DFT results

Task: estimate the rev-vdW-DF2 result for a freestanding sheet of SnMo$_{2}$WS$_{8}$ (Pm) (2-layer slab).
Answer: cleaving energy 0.4 J m⁻²

Q: What does r²SCAN+rVV10 give for Pt$_{4}$BiTe$_{8}$ (R$\bar{3}$m)?
A: The Fermi-level DOS including spin-orbit effects is 0.38 per eV per atom.

Q: What does HSE06 give for CoPtNiSi3 (Pmm2) (-3.6% uniaxial strain along [100], other dimensions held)?
A: The DOS within ~0.2 eV of E$_{F}$ is 0.350 states/eV per atom.

Task: estimate the an optimally tuned hybrid (PBE-based) result for InLa$_{3}$O$_{6}$ (Cmc2$_{1}$).
Answer: tuned SR EXX fraction 23.5 % and spread Ω of the Wannier function used in the optimal tuning 1.70 Å²

Task: estimate the r2SCAN result for AgMgDy (P$\bar{6}$2m).
Answer: cell volume per atom 23 A^3/atom

Task: estimate the r2SCAN result for BiLaO$_{2}$S (P3m1) (remark: without LO-TO splitting).
Answer: highest phonon wavenumber at q = 0 (without LO–TO splitting) 403 cm^-1

Q: What does PBEsol give for Y166 (P6/mmm)?
A: The λ$_{ep}$ (minority spin) is 0.24 and the minority-spin transport electron-phonon coupling constant is 0.25.

Q: What does HSE06 give for TiLu$_{2}$O$_{5}$ (Cmcm)?
A: The calculated band gap E$_{g}$ is 4.8 eV.

Q: What does r2SCAN give for Fe3Ta2Se8 (Pbam)?
A: The Fermi-level DOS including spin-orbit effects is 0.18 per eV per atom.

Task: estimate the r²SCAN+rVV10 result for a film of ferroelectric orthorhombic HfO$_{2}$(100) on hexagonal CdS(11$\bar{2}$0).
Answer: work of separation 0.506 J m⁻², shortest distance across the interface 2.27 Å and interface dipole barrier -0.525 eV

Task: estimate the r²SCAN+rVV10 with HSE06 band edges result for the CaS(100)/Bi$_{2}$OS$_{2}$(001) heterojunction.
Answer: valence band step from Bi$_{2}$OS$_{2}$ to CaS -0.497 eV and conduction band step from Bi$_{2}$OS$_{2}$ to CaS 1.96 eV

Q: What does r²SCAN+rVV10 and r²SCAN give for La$_{3}$AsS$_{6}$ (Cmc2$_{1}$) (remark: signs depend on the cell's orientation)?
A: The piezoelectric coefficient e15 is -0.04 C m⁻², the piezoelectric coefficient e24 is 0.00 C m⁻², the piezoelectric coefficient e31 is 0.05 C m⁻², the piezoelectric coefficient e32 is -0.02 C m⁻² and the piezoelectric coefficient e33 is 0.69 C m⁻².

Q: What does r2SCAN give for Sn$_{4}$Cu$_{3}$MgSr$_{2}$ (P$\bar{4}$m2)?
A: The bulk modulus B$_{0}$ is 59 GPa.

Task: estimate the HSE06 with spin–orbit coupling result for the Hg$_{0.5625}$Zn$_{0.4375}$S$_{0.6875}$Te$_{0.3125}$–Hg$_{0.375}$Zn$_{0.125}$Cd$_{0.5}$S$_{0.5}$Se$_{0.5}$ heterointerface grown on InP(001).
Answer: conduction band step from Hg$_{0.5625}$Zn$_{0.4375}$S$_{0.6875}$Te$_{0.3125}$ to Hg$_{0.375}$Zn$_{0.125}$Cd$_{0.5}$S$_{0.5}$Se$_{0.5}$ -0.122 eV, valence band step from Hg$_{0.375}$Zn$_{0.125}$Cd$_{0.5}$S$_{0.5}$Se$_{0.5}$ to Hg$_{0.5625}$Zn$_{0.4375}$S$_{0.6875}$Te$_{0.3125}$ 0.396 eV, calculated energy gap of Hg$_{0.5625}$Zn$_{0.4375}$S$_{0.6875}$Te$_{0.3125}$ 0.798 eV and calculated energy gap of Hg$_{0.375}$Zn$_{0.125}$Cd$_{0.5}$S$_{0.5}$Se$_{0.5}$ 1.072 eV

Q: What does r²SCAN+rVV10 with HSE06 band edges give for a potassium atom occupying a barium lattice site in SnBa$_{3}$TeS$_{4}$ (Cmcm) (Wyck. 8f, x/a = 0, y/b = 0.35, z/c = 0.02) (remark: further charges may be stable)?
A: The emission bandwidth at room temperature for electron capture by a center of charge 0 is 0.49 eV.

Q: What does r2SCAN give for Co$_{3}$YO$_{6}$ (C2/m)?
A: The net magnetic moment μ is 0.0 μ_B/atom.